| formula | theory | remark | result | measured |
|---|---|---|---|---|
| Sr4P2O(001) (I4/mmm) on Ba2ZnAs2(010) (Ibam) | r2SCAN+rVV10 | - | ideal work of separation (W_sep) 1.11 J m⁻²; shortest interatomic distance across the interface 3.15 Å; potential step due to the interface dipole 0.22 eV | - |
| Imma BaAg2(112) on Pm-3m Sr3BiN(110) | r2SCAN+rVV10 | this method failed a lab check: work of separation | ideal work of separation (W_sep) 0.996 J m⁻² | - |
| Au(100) (Fm-3m) on MgB7(010) (Imma), fit 4 | r2SCAN+rVV10 | this method failed a lab check: work of separation | ideal work of separation (W_sep) 2.67 J m⁻² | - |
| Ta(110) (Im-3m) on BAs(110) (F-43m) | r2SCAN+rVV10 | this method failed a lab check: work of separation | ideal work of separation (W_sep) 4.09 J m⁻² | - |
| HgF2(111) (Fm-3m) on SnSe2(0001) (P-3m1) | r2SCAN+rVV10 | - | ideal work of separation (W_sep) 0.500 J m⁻²; shortest interatomic distance across the interface 3.11 Å; potential step due to the interface dipole 0.859 eV | - |
| I-42d ZnSnSb2(110) on I-42d AgGaTe2(110) | r2SCAN+rVV10 | - | ideal work of adhesion 1.02 J m⁻²; shortest interatomic distance across the interface 2.62 Å; interface dipole barrier -0.08 eV | - |
| P63/mmc Ti(0001) on R-3c Al2O3(01-12) | r2SCAN+rVV10 | this method failed a lab check: work of separation | ideal work of separation (W_sep) 2.54 J m⁻² | - |
| Cu(111)/SiC(110) (zinc blende structure) | r2SCAN+rVV10 | this method failed its lab check | separation work 2.82 J m⁻²; metal–substrate work of adhesion Wa (not exceeding 2σ_metal) 2.82 J m⁻²; contact angle θ 59 ° | Cu on SiC: work of adhesion 0.344 J/m² (ceramic, 1408 K, liquid metal with 1.1 at% Si, hot-pressed SiC with B4C, sessile drop contact angle) |
| Sn(110) (I4_1/amd) on ThSe(100) (Fm-3m) | r2SCAN+rVV10 | - | ideal work of separation (W_sep) 1.33 J m⁻²; shortest interatomic distance across the interface 3.24 Å; ΔΦ (Sn relative to ThSe) 1.87 eV | - |
| Bi2MgO6(110) (P4_2/mnm) on Ba3MgNb2O9(11-20) (P-3m1) | r2SCAN+rVV10 | - | ideal work of separation (W_sep) 1.38 J m⁻²; shortest interatomic distance across the interface 2.07 Å; potential step due to the interface dipole 1.05 eV | - |
| P63/mmc Co(0001) on F-43m GaP(111)A, fit 2 | r2SCAN+rVV10 | this method failed a lab check: work of separation | ideal work of separation (W_sep) 2.29 J m⁻² | - |
| Zr(10-10) (P6_3/mmc) on NiSb2(010) (Pnnm) | r2SCAN+rVV10 | - | ideal work of separation (W_sep) 3.52 J m⁻²; shortest interatomic distance across the interface 2.74 Å; ΔΦ (Zr relative to NiSb2) -0.829 eV | - |
| Sb2TeSe2(0001) (R3m) on GaAs(111)B (F-43m) | r2SCAN+rVV10 | - | ideal work of separation (W_sep) 0.34 J m⁻²; shortest interatomic distance across the interface 2.67 Å | - |
| Ag(100) (Fm-3m) on TaN(100) (Fm-3m) | r2SCAN+rVV10 | - | ideal work of separation (W_sep) 1.56 J m⁻²; shortest interatomic distance across the interface 2.41 Å; ΔΦ (Ag relative to TaN) 1.16 eV | - |
| Sn(110) (I4_1/amd) on B4C(010) (Cm) | r2SCAN+rVV10 | this method failed a lab check: work of separation | ideal work of separation (W_sep) 3.00 J m⁻² | - |
| CoSi(110) (P2_13) on LaYO3(001) (Pnma) | r2SCAN+rVV10 | this method failed a lab check: work of separation | ideal work of separation (W_sep) 1.90 J m⁻² | - |